DFT results

With hybrid DFT (HSE06), we obtain for a random solid solution of YNb0.9Ta0.1O4 (C2/c, monoclinic) a calculated band gap with SOC of 5.25 eV, a calculated smallest direct band-gap energy Eg,dir of 5.41 eV and a calculated Eg bowing factor of 0.50 eV.

With hybrid DFT (HSE06), we obtain for a random solid solution of SrHf0.75Zr0.25O3 (I4/mcm, tetragonal) (remark: The cell didn't keep the structure that is given, since the atoms of one kind of site moved 0.34 Å together, so its values are those of a distorted form) a calculated band gap with SOC of 5.52 eV and a calculated smallest direct band-gap energy Eg,dir of 5.80 eV.